| crystal | space group | system | theory | remark | result |
|---|---|---|---|---|---|
| copper magnesium sulfide Cu2Mg11S12 | P-3m1 | - | r2SCAN meta-GGA | - | r2SCAN electronic dielectric constant 5.29 |
| Al4P2AsSb | Amm2 | - | DFT (PBEsol) | without LO-TO splitting | highest-frequency Γ mode without LO–TO splitting 412 cm-1 |
| Ba4Te3Se | Cmmm | holes | r2SCAN+SOC | - | Seebeck coefficient S at T = 300 K and doping concentration 1e+18 cm⁻³ 486 uV/K; Seebeck coefficient S at T = 300 K and doping concentration 1e+19 cm⁻³ 294 uV/K; Seebeck coefficient S at T = 300 K and doping concentration 1e+20 cm⁻³ 129 uV/K; Seebeck coefficient S at T = 300 K and doping concentration 1e+21 cm⁻³ 46 uV/K |
| mercury molybdenum oxide Hg2Mo2O7 | P-1 | - | HSE06 hybrid DFT | - | ε_inf 4.97; index of refraction (n) 2.23; birefringence 0.461; optical reflectivity at photon energies below E_g 0.145; electronic polarizability α_e 22.6 Å³ per formula unit |
| BeCd3S3Se | P3m1 | at 1 GPa | DFT (PBEsol) | without LO-TO splitting | highest-frequency Γ mode without LO–TO splitting 536 cm-1 |
| InSe (0001) [R3m]/K2MgH4 (001) [I4/mmm] | - | - | r2SCAN+rVV10 with HSE06 band edges | - | valence band offset ΔE_v (positive if lower in K2MgH4) -0.930 eV; conduction band offset ΔE_c (positive if lower in K2MgH4) -4.41 eV |
| intermetallic CaYPt10 | Pmmm | - | r2SCAN meta-GGA | - | free-carrier plasma energy without interband screening 5.28 eV; lowest bare plasma energy over all polarisations 4.71 eV; ħω of the lowest plasmon 21.27 eV; plasmonic quality factor −ε_1/ε_2 at 633 nm 0.55; solar absorptance of an opaque sample 31 %; daylight transmittance of a 10 nm film 23 % |
| Ruddlesden-Popper Ba2ZrO4 | - | (001)-plane biaxial strain: -1.5% | r2SCAN meta-GGA | - | frequency of the lowest Γ-point optical mode (negative values denote imaginary frequencies) 87.84 cm-1; ε_∞ (isotropic average) 4.169; zero-frequency electronic refractive index (directional average) 2.042; double refraction (n_e − n_o) 0.019 |
| orthorhombic LaTiO3 | Pnma | (100) surface, ending in 2 O over La | r2SCAN meta-GGA | - | WF 2.71 eV |
| bismuth selenide Bi5Se8 | F-43m | - | r2SCAN+rVV10 | - | C11 37.9 GPa; C12 27.8 GPa; C44 4.0 GPa |
| La3Ru2Ga3 | C2/m | - | r2SCAN meta-GGA | - | free-carrier plasma frequency 2.91 eV; rms band velocity at the Fermi level 3.81 ×10⁵ m/s; ρ_0λ product 23.4 ×10⁻¹⁶ Ω m²; smallest principal plasma frequency 2.26 eV; ω_p,max 3.46 eV; ρλ along the most favorable axis 17.0 ×10⁻¹⁶ Ω m² |
| InGaS2Se | Cm | (001)-plane biaxial strain: +0.75% | HSE06 hybrid DFT | - | frequency of the lowest Γ-point optical mode (negative values denote imaginary frequencies) 38.39 cm-1 |